DFT results

We ran r2SCAN on Ru2ZnO5 in Cmcm, No. 63 and found that its enthalpy of formation is -1.09 eV atom⁻¹.